DFT results

According to DFT (r2SCAN), RbBe2F5 (C2) has an effective hole mass along a direction tilted 22° from the c axis of 5.9 m_0, a hole mass along the b-axis of 8.6 m_0 and a hole effective mass at 12° from [101] of 34 m_0.
At the r2SCAN+U level, NiPdGaF6 (C2/c) shows a mh at 28° to the (100) plane normal of 42 m_0.
According to DFT (r2SCAN), gadolinium indate (GdInO3) (#185) has a m* of holes parallel to the (001) plane of 6.4 m_0 and a hole effective mass along c of 1.5 m_0.
According to r2SCAN+rVV10, GaCrSe3 (P21/m) has a hole mass along the b-axis of 0.42 m_0, a mh at 3° to the (100) plane normal of 2.7 m_0 and an effective hole mass along a direction tilted 3° from the c axis of 14 m_0.
At the DFT (r2SCAN) level, NbO6Ta2 (#136) shows a m* of holes parallel to the (001) plane of 1.7 m_0 and a hole effective mass along c of 4.2 m_0.
At the DFT (r2SCAN) level, Ba6Sn2N (P21/c) shows a mh* (3° from a) of 0.21 m_0, a hole mass along the b-axis of 0.34 m_0 and an effective mass of holes at 3° to the ab-plane normal of 0.51 m_0.
According to DFT (r2SCAN), CuLaSe2 (#14) has an effective mass of holes at 32° to the ab-plane normal of 0.22 m_0, a mh* (32° from a) of 0.93 m_0 and a hole mass along the b-axis of 1.7 m_0.
At the DFT (r2SCAN) level, O6RbScSe2 (#186) shows a m* of holes parallel to the (001) plane of 5.0 m_0 and a hole effective mass along c of 2.0 m_0.
According to r2SCAN+rVV10, C14H8CdN4O4 (#14) has a hole effective mass along c of 3.3 m_0, a hole mass along the b-axis of 5.2 m_0 and a hole effective mass perpendicular to the bc plane of 7.1 m_0.
At the r2SCAN+rVV10 level, NbSSe (#160) shows a m* of holes parallel to the (001) plane of 2.2 m_0 and a hole effective mass along c of 21 m_0.
According to DFT (r2SCAN), Cl2Li5N (#166) has a m* of holes parallel to the (001) plane of 0.99 m_0.
According to r2SCAN+rVV10, C10H9F2N3O (#2) has a hole mass mh at 7° off the b-axis of 12 m_0 and a mh* (11° from a) of 16 m_0.
At the r2SCAN+rVV10 level, Ag2Br8Pd (#12) shows a mh* (8° from a) of 2.2 m_0, a hole mass along the b-axis of 2.4 m_0 and an effective mass of holes at 8° to the ab-plane normal of 6.8 m_0.
According to r2SCAN+rVV10, CsGeS3Tl (#2) has a mh* (9° from a) of 0.84 m_0, an effective mass of holes at 10° to the ab-plane normal of 2.0 m_0 and a hole effective mass mh* at 8° from the b* axis of 2.3 m_0.
According to r2SCAN+U, Ba3ZrV2O9 (C2) has a hole effective mass at 5° from [10−1] of 2.9 m_0, a hole mass along the b-axis of 11 m_0 and a hole effective mass at 15° from [101] of 14 m_0.
According to DFT (r2SCAN), PmAgCr2O8 (I-4m2) has a m* of holes parallel to the (001) plane of 4.6 m_0 and a hole effective mass along c of 5.5 m_0.
According to r2SCAN+U, O6Si2V (#15) has a mh at 26° to the (100) plane normal of 4.7 m_0 and an effective hole mass along a direction tilted 26° from the c axis of 11 m_0.
At the DFT (r2SCAN) level, F6KRhTl (#149) shows a m* of holes parallel to the (001) plane of 14 m_0.
At the DFT (r2SCAN) level, vaterite calcium carbonate (#15) shows a mh* (⊥ ab plane) of 7.8 m_0, a hole mass along the b-axis of 20 m_0 and a hole effective mass along the a axis of 26 m_0.
According to DFT (r2SCAN), KO3PdPr (#12) has a hole mass along the b-axis of 1.2 m_0 and a hole effective mass along c of 15 m_0.
According to r2SCAN+rVV10, NpPu2Rb3S6 (#12) has a hole effective mass along the a axis of 1.1 m_0, a hole mass along the b-axis of 1.7 m_0 and a mh* (⊥ ab plane) of 43 m_0.
According to DFT (r2SCAN), NaCu2H3S2O10 (C2/m) has a hole mass along the b-axis of 6.0 m_0 and a mh* (6° from a) of 7.9 m_0.
At the r2SCAN+U+rVV10 level, nickel(II) sulfate (NiSO4) (#11) shows a hole mass along the b-axis of 3.2 m_0, a hole effective mass at 7° from [10−1] of 3.9 m_0 and a hole effective mass at 5° from [101] of 10 m_0.
At the DFT (r2SCAN) level, strontium nitride hydride (Sr2NH) (#166) shows a m* of holes parallel to the (001) plane of 8.9 m_0 and a hole effective mass along c of 19 m_0.